{"formula": "monoclinic fergusonite LuNbO4", "case": "uniaxial strain ∥ [100]: +1.6%", "xc": "r²SCAN", "lowest optical phonon at the zone centre (negative if imaginary) [cm⁻¹]": 111.5, "mean electronic relative permittivity": 4.600, "long-wavelength refractive index (mean over directions)": 2.145}
{"formula": "Au6GaBi", "sg": "P4/mmm", "xc": "r²SCAN", "quadrupole coupling size (Bi) [MHz]": 212, "highest NQR line (Bi) [MHz]": 35.4}
{"formula": "Sc2IrGa", "sg": "P4/mmm", "xc": "r²SCAN", "plasma frequency [eV]": 4.23, "rms Fermi velocity [×10⁵ m/s]": 4.57, "resistivity times mean free path [×10⁻¹⁶ Ω m²]": 14.0, "lowest plasma frequency [eV]": 4.12, "highest plasma frequency [eV]": 4.44, "resistivity times mean free path along best axis [×10⁻¹⁶ Ω m²]": 14.0}
{"formula": "C18H14F4I2N2S2", "sg": "P-1", "xc": "r2SCAN+rVV10", "elastic constant (C24) [GPa]": 0.7, "elastic constant (C25) [GPa]": 0.9, "elastic constant (C26) [GPa]": 1.0, "elastic constant (C34) [GPa]": -1.4, "elastic constant (C35) [GPa]": -2.2, "elastic constant (C36) [GPa]": 1.9}